Calculated properties

According to PBE+D3, V$_2$CAs MAX phase has a spin moment of V of 0.00 μB.

According to rev-vdW-DF2, lacunar spinel GaV4Se8 (space group F-43m) has a spin moment of V of 1.16 μB.

At the LDA level, MoPt2-type VPt2 (space group Immm) shows a spin moment of V of 0.00 μB.

According to revPBE, D022 vanadium trialuminide has a spin moment of V of 0.00 μB.